Compound; Space group; Method; Remark; Result
Ag6RhF12; R-3; r2SCAN; -; cell volume (hexagonal axes, Z = 3) 829.4 Å³
SrAg2GaSn; Imm2; PET-MAD-S 1.6 (machine-learned potential); -; cell volume (Z = 2) 234.2 Å³
AcOCl; P4/nmm; r2SCAN; -; "cell volume (Z = 2) 129.4 Å³; volume per atom 21.57 Å³"
SrPd2SiP; I4mm; r2SCAN+SOC; -; "cell volume 179.6 Å³; number of atoms in the cell 10"
EuPa2O6; P-3m1; r2SCAN; -; cell volume (9 atoms) 123.3 Å³
ScInGaN3; P3m1; PBEsol; -; "cell volume 66.11 Å³; number of formula units Z 1"
rhombohedral BaTiO3; R3m; rigid-ion Morse (force field); doubtful; "cell volume (hexagonal axes, Z = 3) 192.4 Å³; volume per atom 12.82 Å³"
TaTiCo6; Pmm2; MACE-MPA-0 (machine-learned potential); -; "cell volume (Z = 1) 96.19 Å³; volume per atom 12.02 Å³"